Calculated properties

| compound | space group | functional | ΔH_f [eV/atom] |
|---|---|---|---|
| Y7Mg3Ge8 | #4 | r²SCAN | -0.8 |